DFT results

- La1 Pd2 Pt3 (space group P6/mmm, No. 191): r²SCAN CIE L* 83, CIELAB red-green coordinate a* -1, CIELAB b* (+ yellow, − blue) 3, chroma C* 3
- Ba1 Cr1 S2 (1 0 0) (space group P4/nmm, No. 129), 9.1 Å thick film: PBEsol+DMFT largest persistent d-electron local moment in the paramagnet 4.108 μ_B, max. instantaneous d moment 4.219 μ_B
- Au3 Cu3 In1 Pd3 Sn2 (space group P1̄, No. 2): HSE06 N(E) within ~0.4 eV of EF 0.312 states/eV per atom, E_mix (ref. PdAuCuIn and PdAuCuSn, both Pmmm) -0.153 meV atom⁻¹
- Nb1 Re1 Ta1 W1 (1 1 0) (space group F4̄3m, No. 216): r²SCAN surface energy σ 3.21 J/m2